Q: What does DFT-r2SCAN give for CuIn2AsTe2 [Cc]?
A: The net magnetic moment μ is 0.0 μB per atom.

Q: What does r2SCAN+rVV10 give for RuMnTe4 [P2/m]?
A: The net magnetic moment μ is 0.5 μB per atom.

Task: estimate the DFT-r2SCAN result for CuCo3O6 [C2/m].
Answer: net magnetic moment μ 0.2 μB per atom

Task: estimate the r2SCAN+rVV10 result for Mn3AsPo2 [I4/mmm].
Answer: net magnetic moment μ 0.0 μB per atom

Task: estimate the DFT-HSE06 result for Gd3ScC [Pm-3m] (on the lattice of Gd3ScO) (remark: doubtful).
Answer: net magnetic moment μ 4.7 μB per atom

Task: estimate the r2SCAN+U result for beta-Li3CrF6.
Answer: net magnetic moment μ 0.3 μB per atom

Task: estimate the r2SCAN+rVV10 result for TlNpBr6 [C2/m].
Answer: net magnetic moment μ 0.0 μB per atom

Q: What does DFT-r2SCAN give for Y5Zn [P4/mmm]?
A: The net magnetic moment μ is 0.0 μB per atom.

Q: What does DFT-r2SCAN give for garnet-type Li3Nd3Te2O12 (remark: 4f moments left out)?
A: The net magnetic moment μ is 0.0 μB per atom.

Task: estimate the r2SCAN+rVV10 result for PTO (PbTiO3) [Amm2].
Answer: net magnetic moment μ 0.0 μB per atom

Q: What does DFT-PBEsol give for SrMnSi [P4/nmm]?
A: The net magnetic moment μ is 0.7 μB per atom.

Q: What does DFT-r2SCAN give for PrAl3(BO3)4 [R32] (remark: 4f moments left out)?
A: The net magnetic moment μ is 0.0 μB per atom.

Task: estimate the DFT-r2SCAN result for Co2In3 [P-3m1].
Answer: net magnetic moment μ 0.4 μB per atom

Q: What does DFT-r2SCAN give for V5Co [Cmmm]?
A: The net magnetic moment μ is 0.0 μB per atom.

Q: What does r2SCAN+U give for Mg3FeSi2O8 [Pmc21]?
A: The net magnetic moment μ is 0.0 μB per atom.

Task: estimate the r2SCAN+rVV10 result for Cs4BeBiAs [P21/m].
Answer: net magnetic moment μ 0.0 μB per atom

Task: estimate the DFT-r2SCAN result for AgCuO2 [C2/m].
Answer: net magnetic moment μ 0.0 μB per atom

Q: What does r2SCANh give for Cu2Mg28InAlO32 [Cmmm]?
A: The net magnetic moment μ is 0.0 μB per atom.

Q: What does LMBJ give for NaFeSe3 [R-3]?
A: The net magnetic moment μ is 0.0 μB per atom.

Task: estimate the vdW-DF3-opt2 result for Th3Si2 [P4/mbm].
Answer: net magnetic moment μ 0.0 μB per atom

Task: estimate the DFT-r2SCAN result for NaSmCoTaO6 [Pmn21] (remark: 4f moments left out).
Answer: net magnetic moment μ 0.0 μB per atom

Task: estimate the r2SCAN+rVV10 result for Ni5RhSe12 [C2/m].
Answer: net magnetic moment μ 0.0 μB per atom

Task: estimate the DFT-r2SCAN result for Sr3BiO6 [P21/c].
Answer: net magnetic moment μ 0.1 μB per atom

Q: What does DFT-r2SCAN give for ScNbSn [P4/nmm]?
A: The net magnetic moment μ is 0.2 μB per atom.